Calculated properties

Mg2CdZnSeS3 in Pm by r²SCAN+D3(BJ)-ATM => mean electronic dielectric constant ε∞ 4.715, directionally averaged long-wavelength refractive index 2.171
CuCNS in P63mc, +1% biaxial strain in the (10-10) plane, other dimensions held by r²SCAN+D3(BJ)-ATM => mean electronic dielectric constant ε∞ 4.521, directionally averaged long-wavelength refractive index 2.126
trigonal Al1 Ga4 In1 N6 in P3m1 by PBEsol (remark: doubtful) => mean electronic dielectric constant ε∞ 6.186, directionally averaged long-wavelength refractive index 2.487
orthorhombic Cs1 H1 O1 in Cmc21 by r2SCAN => mean electronic dielectric constant ε∞ 2.771, directionally averaged long-wavelength refractive index 1.665
KLuTe2 in R-3m by r2SCAN => mean electronic dielectric constant ε∞ 5.909, directionally averaged long-wavelength refractive index 2.431
KYSeS in C2/m by r2SCAN => mean electronic dielectric constant ε∞ 4.624, directionally averaged long-wavelength refractive index 2.150
rhombohedral Au1 Ba2 Cl1 O2 in R-3m by N12 => mean electronic dielectric constant ε∞ 3.490, directionally averaged long-wavelength refractive index 1.868, birefringence Δn (ne − no) -0.005
Ac4N2O3 in C2/m by PBEsol => mean electronic dielectric constant ε∞ 5.795, directionally averaged long-wavelength refractive index 2.407
LaPtSbO6 in P312, -0.8% biaxial strain in the (0001) plane by r²SCAN+D3(BJ)-ATM => mean electronic dielectric constant ε∞ 4.496, directionally averaged long-wavelength refractive index 2.120, birefringence Δn (ne − no) -0.192
orthorhombic Ag1 As1 K2 in Cmcm by r2SCAN => mean electronic dielectric constant ε∞ 6.203, directionally averaged long-wavelength refractive index 2.490
cubic Ba1 O6 Sr1 Ta1 Tl1 in F-43m by PBEsol => mean electronic dielectric constant ε∞ 5.122, directionally averaged long-wavelength refractive index 2.263, birefringence Δn (ne − no) 0.000
InGaO3 in Pcca by PBEsol (remark: doubtful) => mean electronic dielectric constant ε∞ 4.825, directionally averaged long-wavelength refractive index 2.197